Calculated properties

We ran r²SCAN on Na$_4$Cr$_3$VSe$_8$ (R$\bar{3}$m, no. 166) and found that its ⟨q$_{Bader}$⟩(Na) is 0.85 e, its ⟨q$_{Bader}$⟩(Cr) is 1.29 e, its ⟨q$_{Bader}$⟩(V) is 1.43 e and its ⟨q$_{Bader}$⟩(Se) is -1.09 e.
When SrHgTc$_2$O$_8$ (P$\bar{3}$m1, no. 164) is calculated with r2SCAN+rVV10, the ⟨q$_{Bader}$⟩(Sr) is 1.72 e, the ⟨q$_{Bader}$⟩(Hg) is 0.14 e, the ⟨q$_{Bader}$⟩(Tc) is 2.62 e and the ⟨q$_{Bader}$⟩(O) is -0.89 e.
We ran r²SCAN on MgNi$_{14}$Ir (Amm2, no. 38) and found that its ⟨q$_{Bader}$⟩(Mg) is 1.60 e, its ⟨q$_{Bader}$⟩(Ni) is -0.05 e and its ⟨q$_{Bader}$⟩(Ir) is -0.93 e.
When NiPd6Zn5 (Cmmm) is calculated with r²SCAN, the ⟨q$_{Bader}$⟩(Ni) is 0.21 e, the ⟨q$_{Bader}$⟩(Pd) is -0.44 e and the ⟨q$_{Bader}$⟩(Zn) is 0.48 e.
When HgH$_2$SeBr$_2$ (Cmc2$_1$, no. 36) is calculated with r2SCAN+rVV10, the ⟨q$_{Bader}$⟩(Hg) is 0.67 e, the ⟨q$_{Bader}$⟩(H) is 0.02 e, the ⟨q$_{Bader}$⟩(Se) is 0.23 e and the ⟨q$_{Bader}$⟩(Br) is -0.47 e.
When AgAu$_4$ (Immm, no. 71) is calculated with r²SCAN, the ⟨q$_{Bader}$⟩(Ag) is 0.27 e and the ⟨q$_{Bader}$⟩(Au) is -0.07 e.
When Au$_8$Al$_2$Si (Immm, no. 71) is calculated with r²SCAN, the ⟨q$_{Bader}$⟩(Au) is -0.59 e, the ⟨q$_{Bader}$⟩(Al) is 1.87 e and the ⟨q$_{Bader}$⟩(Si) is 0.99 e.
We ran r²SCAN on Ca$_5$Ag$_3$ (P6$_3$/mcm, no. 193) and found that its ⟨q$_{Bader}$⟩(Ca) is 1.23 e and its ⟨q$_{Bader}$⟩(Ag) is -2.05 e.
We ran r²SCAN on TiCu$_4$Sn (F$\bar{4}$3m, no. 216) and found that its ⟨q$_{Bader}$⟩(Ti) is 1.25 e, its ⟨q$_{Bader}$⟩(Cu) is -0.28 e and its ⟨q$_{Bader}$⟩(Sn) is -0.12 e.
We ran r²SCAN on Ti$_3$Zn (Pm$\bar{3}$m, no. 221) and found that its ⟨q$_{Bader}$⟩(Ti) is 0.54 e and its ⟨q$_{Bader}$⟩(Zn) is -1.61 e.
We ran r²SCAN on Pd2PtSn4 (C2/m) and found that its ⟨q$_{Bader}$⟩(Pd) is -0.64 e, its ⟨q$_{Bader}$⟩(Pt) is -1.06 e and its ⟨q$_{Bader}$⟩(Sn) is 0.59 e.
When LaBi$_5$O$_9$ (Cm, no. 8) is calculated with r2SCAN+rVV10, the ⟨q$_{Bader}$⟩(La) is 2.18 e, the ⟨q$_{Bader}$⟩(Bi) is 1.86 e and the ⟨q$_{Bader}$⟩(O) is -1.28 e.
We ran r2SCAN+rVV10 on C10H10CuN4O6 (P21/c) and found that its ⟨q$_{Bader}$⟩(Cu) is 1.22 e, its ⟨q$_{Bader}$⟩(C) is 0.57 e, its ⟨q$_{Bader}$⟩(O) is -1.24 e, its ⟨q$_{Bader}$⟩(N) is -0.69 e and its ⟨q$_{Bader}$⟩(H) is 0.33 e.
When (NH$_4$)(N$_3$O$_4$) (P2$_1$/c, no. 14) is calculated with r2SCAN+rVV10, the ⟨q$_{Bader}$⟩(N) is 0.02 e, the ⟨q$_{Bader}$⟩(H) is 0.50 e and the ⟨q$_{Bader}$⟩(O) is -0.52 e.
We ran r²SCAN on SrMgAg$_4$Sn$_2$ (R$\bar{3}$m, no. 166) and found that its ⟨q$_{Bader}$⟩(Sr) is 1.40 e, its ⟨q$_{Bader}$⟩(Mg) is 1.57 e, its ⟨q$_{Bader}$⟩(Ag) is -0.64 e and its ⟨q$_{Bader}$⟩(Sn) is -0.20 e.
When GaSn$_2$Bi (R3m, no. 160) is calculated with r2SCAN+rVV10, the ⟨q$_{Bader}$⟩(Ga) is -0.10 e, the ⟨q$_{Bader}$⟩(Sn) is 0.11 e and the ⟨q$_{Bader}$⟩(Bi) is -0.11 e.
When Na2Cu3Ge4O12 (P-1) is calculated with r2SCAN+U, the ⟨q$_{Bader}$⟩(Na) is 0.88 e, the ⟨q$_{Bader}$⟩(Cu) is 1.25 e, the ⟨q$_{Bader}$⟩(Ge) is 2.48 e and the ⟨q$_{Bader}$⟩(O) is -1.28 e.
When Co$_2$TaSe$_3$ (P2$_1$/m, no. 11) is calculated with r2SCAN+rVV10, the ⟨q$_{Bader}$⟩(Co) is 0.26 e, the ⟨q$_{Bader}$⟩(Ta) is 1.59 e and the ⟨q$_{Bader}$⟩(Se) is -0.70 e.
We ran r²SCAN on Nb6ZnSn (Cmmm) and found that its ⟨q$_{Bader}$⟩(Nb) is 0.29 e, its ⟨q$_{Bader}$⟩(Zn) is -0.71 e and its ⟨q$_{Bader}$⟩(Sn) is -1.02 e.
When CaLa$_2$Bi$_2$ (P4/mbm, no. 127) is calculated with r2SCAN+rVV10, the ⟨q$_{Bader}$⟩(La) is 1.29 e and the ⟨q$_{Bader}$⟩(Bi) is -1.72 e.
We ran r²SCAN on La$_2$ZnSnO$_6$ (R$\bar{3}$, no. 148) and found that its ⟨q$_{Bader}$⟩(La) is 2.15 e, its ⟨q$_{Bader}$⟩(Zn) is 1.38 e, its ⟨q$_{Bader}$⟩(Sn) is 2.52 e and its ⟨q$_{Bader}$⟩(O) is -1.37 e.
When Ca2Rh3Ir2B4 (Fmmm) is calculated with r²SCAN, the ⟨q$_{Bader}$⟩(Ca) is 1.43 e, the ⟨q$_{Bader}$⟩(Rh) is -0.50 e, the ⟨q$_{Bader}$⟩(Ir) is -0.58 e and the ⟨q$_{Bader}$⟩(B) is -0.05 e.
When Ba5Sr (Cmmm) is calculated with r²SCAN, the ⟨q$_{Bader}$⟩(Ba) is 0.11 e and the ⟨q$_{Bader}$⟩(Sr) is -0.57 e.
When Mg$_6$IrPd$_5$ (Cmmm, no. 65) is calculated with r²SCAN, the ⟨q$_{Bader}$⟩(Mg) is 1.59 e, the ⟨q$_{Bader}$⟩(Ir) is -2.23 e and the ⟨q$_{Bader}$⟩(Pd) is -1.46 e.